Compound & Space group & System & Functional & Result \\
\hline
Co$_{2}$ZrB$_{2}$ & P2$_{1}$/m, #11 & - & DFT-r2SCAN & principal component of the electric field gradient at the zirconium site 3.53 ×10²¹ V/m²; EFG asymmetry parameter η at the Zr site 0.80; magnitude of e²qQ/h at the Zr site 15.0 MHz; position of the highest-frequency peak in the zirconium NQR spectrum 4.11 MHz \\
Tl3AsSe3 & P213 & (221) surface & r2SCAN+rVV10 & surface energy σ 0.36 J/m2 \\